{"compound": "R-3m PdCoO2(0001) on R-3c CaCO3(10-14)", "method": "r2SCAN+rVV10 with HSE06 band edges", "remark": "this method failed a lab check: a barrier's change between two metals on one substrate", "n-type Schottky barrier [eV]": 2.60, "p-type Schottky barrier [eV]": 4.53}
{"compound": "Sr₂CaMg₂", "space_group": "P4/mbm, #127", "method": "r²SCAN", "magnitude of the Ca quadrupole coupling constant [MHz]": 1.18, "max. NQR freq. (Ca) [MHz]": 0.252, "electric field gradient Vzz at Mg [×10²¹ V/m²]": -0.32, "electric field gradient asymmetry η at the magnesium nucleus": 0.99, "magnitude of the Mg quadrupole coupling constant [MHz]": 1.55, "max. NQR freq. (Mg) [MHz]": 0.410}
{"compound": "Ca₂RuAgO₆", "space_group": "R3, #146", "method": "r²SCAN", "maximum spin magnetic moment on a single atom [μ_B]": 1.370}
{"compound": "AgAuBr₂Cl₂", "space_group": "C2/c, #15", "method": "HSE", "calculated smallest direct gap [eV]": 1.78, "calculated band gap including spin-orbit coupling [eV]": 1.66, "calculated smallest same-k valence-to-conduction gap with SOC [eV]": 1.80}
{"compound": "C₄H₆N₂Se₃", "space_group": "P2₁/c, #14", "method": "r2SCAN+D3(BJ)", "mean atomic volume [Å³ per atom]": 13.3}
{"compound": "HgBeSe₂", "space_group": "Pna2₁, #33", "system": "selenium-on-mercury antisite defect", "method": "DD-RSH-CAM", "double donor level (2+/1+) above Ev [eV]": 0.24, "double donor level (2+/1+) below Ec [eV]": 2.00, "donor level (1+/0) above Ev [eV]": 0.55, "donor level (1+/0) below Ec [eV]": 1.69, "transition level (0/2−) above Ev [eV]": 1.61, "transition level (0/2−) below Ec [eV]": 0.63}
{"compound": "palladium monosilicide (PdSi)", "space_group": "P4/nmm, #129", "method": "DFT-LDA", "electronic DOS in a window of about ±0.2 eV centered on the Fermi energy [states/eV per atom]": 0.234, "average electron speed at the Fermi level [10⁵ m/s]": 7.117}
{"compound": "Zr2S", "space_group": "P63/mmc", "method": "DFT-LDA", "electronic DOS in a window of about ±0.4 eV centered on the Fermi energy [states/eV per atom]": 0.601}
{"compound": "CuGaTeS", "space_group": "Cc, #9", "method": "HSE06 with spin-orbit coupling", "HSE06 direct–fundamental gap difference including SOC [eV]": 0.00, "HSE06 band gap reduction due to spin-orbit coupling [eV]": 0.08}
{"compound": "Ti₃WB₄", "space_group": "Pm, #6", "method": "r²SCAN", "elastic stiffness constant C11 [GPa]": 496, "elastic stiffness constant C12 [GPa]": 111, "elastic stiffness constant C13 [GPa]": 128, "elastic stiffness constant C22 [GPa]": 553, "elastic stiffness constant C23 [GPa]": 132, "elastic stiffness constant C33 [GPa]": 486}
{"compound": "Ba5Pd2Zn5", "space_group": "C2/m", "method": "r²SCAN", "bare Drude plasma energy [eV]": 2.86, "lowest principal unscreened plasma frequency [eV]": 2.59, "ħω of the lowest plasmon [eV]": 7.09, "−ε1/ε2 at 633 nm": 0.84, "solar-weighted absorptance of an optically thick sample [%]": 39, "light transmittance τv of a 10 nm layer [%]": 46}
{"compound": "MgGa₂Te₄", "space_group": "P-3m1, #164", "method": "r2SCAN+rVV10", "crystal density [g/cc]": 5.21, "formation energy with respect to competing phases [meV/atom]": 25, "atomisation energy per atom [eV/atom]": 3.10}
{"compound": "KTi₈O₁₆", "space_group": "P-1, #2", "method": "r2SCAN+U", "spin polarisation of the current [%]": 100}
{"compound": "NiPdPtCu", "space_group": "I-4m2", "method": "r²SCAN", "calculated band gap including spin-orbit coupling [eV]": 0.00}
{"compound": "Ba₃Pd₇Ag₂", "space_group": "R-3m, #166", "method": "r²SCAN", "G [GPa]": 30.2, "tensile modulus [GPa]": 81.1, "Poisson's ratio": 0.34, "crystal density [g/cc]": 9.07, "bulk modulus [GPa]": 86.3, "universal anisotropy factor AU": 0.49}
{"compound": "Mg₂Pd₂Ga(101)", "space_group": "C2/c, #15", "method": "r²SCAN", "specific surface energy [J m⁻²]": 1.07}
{"compound": "FrBiCl₁₄", "space_group": "P1, #1", "method": "r2SCAN+SOC", "valence-band spin splitting [meV]": 4, "valence-band spin-splitting strength αv [eV Å]": 0.09, "conduction-band spin splitting [meV]": 34, "conduction band spin splitting parameter αc [eV Å]": 0.21}
{"compound": "CsCeTe₄", "space_group": "P4/nbm, #125", "method": "r2SCAN+rVV10", "mh (∥ ab) [m₀]": 1.4}
{"compound": "MoNF₃", "space_group": "P-1, #2", "method": "r2SCAN+rVV10", "layer exfoliation energy [meV/Å²]": 10.3, "exfoliation energy per atom [meV/atom]": 35, "exfoliation energy without layer relaxation [meV/Å²]": 13.5, "single-layer ionisation potential [eV]": 8.95}
{"compound": "Ibam SiS₂(110)/P4/mbm KAlF₄(001), lattice match 2", "method": "r2SCAN+rVV10", "separation work [J m⁻²]": 0.140, "shortest nearest-neighbour distance across the interface [Å]": 2.91, "interfacial dipole [eV]": 0.386}
{"compound": "BaSr2PbI8", "space_group": "P2/m", "method": "r2SCAN+rVV10", "energy above the convex hull [meV/atom]": 57, "atomisation energy per atom [eV/atom]": 3.36, "crystal density [g/cc]": 4.51, "SOC-corrected formation energy [eV/atom]": -1.586}
{"compound": "RuRh₃Al₄", "space_group": "Pmmm, #47", "method": "r²SCAN", "bare plasma frequency ωpl [eV]": 4.84, "square root of the mean-square Fermi velocity [×10⁵ m/s]": 8.41, "electrical resistivity times electron MFP [×10⁻¹⁶ Ω m²]": 18.7, "smallest intraband plasma frequency [eV]": 4.73, "maximum plasma frequency [eV]": 5.04, "ρλ product along the best axis [×10⁻¹⁶ Ω m²]": 17.4}
{"compound": "cadmium pyroborate (Cd₂B₂O₅)", "space_group": "P-1, #2", "system": "boron-site vacancy, Wyckoff position 2i (0.32, 0.87, 0.18), at the chemical potential limit that most favours the defect", "method": "r2SCAN with HSE06 band edges", "defect formation energy E^f for a mid-gap Fermi level [eV]": 3.40}
{"compound": "Mg4Cd3ZnTe8", "space_group": "P-4", "method": "r2SCAN+rVV10", "formation energy from the elements [eV/atom]": -0.77}